crystal	symmetry	functional	result
TiNbN₂	P4/mmm	r²SCAN	unit cell volume 40.63 Å³; number of formula units Z 1
BaMn₂N₂	I4/mmm	HSE	unit cell volume (Z = 2) 150.6 Å³; volume per atom 15.06 Å³
Sc4Rh2AuCu	R-3m	r²SCAN	unit cell volume (hexagonal axes, 24 atoms) 417.0 Å³
NaCaScBr₆	P3̄1c	r²SCAN+rVV10	unit cell volume (Z = 2) 543.6 Å³